First-principles data

Crystal  Space group  Case  Functional  Result
Cs4Rb3NaH8  R-3m  -  r²SCAN+rVV10  hole mass (in the ab plane) 0.89 m_e; hole mass (along c) 0.83 m_e
Bi4Ti3O12  Pc  (010) surface, ending in 2 O over 2 O and O, from the bulk band edges  HSE06  surface electron affinity 3.40 eV
Sr$_2$Fe$_3$O$_3$Se$_2$  Pbam  -  r²SCAN  net moment 0.00 μB/atom
calcium lanthanum titanium oxide (CaLaTi$_2$O$_6$)  R32  -  PBEsol  lowest optical phonon at the zone centre (negative if imaginary) -39.15 cm⁻¹